Computed values

| formula | theory | result |
|---|---|---|
| MgSSe (18.75% Se)/Hg0.4375Zn0.5625S0.4375Se0.5625 heterostructure, (001) orientation, at the in-plane lattice constant of GaAs | HSE06 with spin–orbit coupling | conduction-band offset (Hg0.4375Zn0.5625S0.4375Se0.5625 minus MgS0.8125Se0.1875) -1.492 eV; valence-band offset (MgS0.8125Se0.1875 minus Hg0.4375Zn0.5625S0.4375Se0.5625) -1.353 eV; calculated band gap of MgS0.8125Se0.1875 4.106 eV; calculated band gap of Hg0.4375Zn0.5625S0.4375Se0.5625 1.260 eV |
| GaAs/In0.125Al0.875As0.4375P0.5625 heterostructure, (001) orientation, at the in-plane lattice constant of GaAs | HSE06 with spin–orbit coupling | conduction-band offset (In0.125Al0.875As0.4375P0.5625 minus GaAs) -0.046 eV; valence-band offset (GaAs minus In0.125Al0.875As0.4375P0.5625) 0.703 eV; calculated band gap of GaAs 1.304 eV; calculated band gap of In0.125Al0.875As0.4375P0.5625 1.961 eV |